r2SCAN meta-GGA run on barium magnesium fluoride in Cmc2_1, no. 36 finished: electron Fröhlich parameter αe = 5.05, e⁻ polaron binding energy = 212 meV, polaron effective mass m*p (electron) = 2.2 m₀, mean polar LO phonon energy = 39 meV
r2SCAN meta-GGA run on CrFe5Al2 in I4/mmm, no. 139 (remark: elastically unstable) finished: crystal density = 6.39 g/cc
G0W0@r²SCAN, before the exciton run on barium pyrovanadate in P-1, no. 2 finished: one-shot GW bandgap before subtracting the exciton binding energy = 6.05 eV
HSE12s run on Sc3AlN4 in I4/mmm, no. 139, at 5 GPa finished: theoretical E_gap = 1.54 eV
HSE06 hybrid DFT run on AgCuBi in I4mm, no. 107 finished: formation enthalpy = 0.16 eV per atom
r2SCAN meta-GGA run on TaVSn in I4mm, no. 107 finished: σ_abs/V for a small spherical nanoparticle in water at λ = 400–700 nm = 11 μm²/μm³, σ_abs/V for a small spherical nanoparticle in water at λ = 700–1350 nm = 3.9 μm²/μm³
HSE06 hybrid DFT run on Ga2TeSe2 in I4_1md, no. 109, selenium-on-gallium antisite defect (SeGa) (remark: further charges may be stable) finished: transition level ε(0/1-) measured from the VBM = 0.73 eV, transition level ε(0/1-) measured down from the CBM = 1.79 eV, transition level ε(1-/3-) measured from the VBM = 1.84 eV, transition level ε(1-/3-) measured down from the CBM = 0.69 eV
r²SCAN+rVV10 run on Dy6H8S5 in R-3m, no. 166 finished: volume = 13.7 Å³/atom